DFT results

formula	symmetry	system	method	remark	result
triclinic NaMnGe$_{2}$Cl$_{8}$	P$\bar{1}$	-	r2SCAN+U+rVV10	-	magnetic moment 0.0 μB/atom
delafossite LaCuO2	R-3m	Mg on La's site, in the growth that favours it most	r2SCAN with HSE06 band edges	further charges may be stable	formation energy at the VBM for charge state 0 2.46 eV; formation energy at the VBM for charge state -1 3.38 eV